{"formula": "Ag2GeSr2", "sg": "C2/c, #15", "case": "(100) face, 9.8 Å thick film", "xc": "DFT (PBEsol)", "average DOS within approximately ±0.2 eV of the Fermi level [states/eV per atom]": 0.480}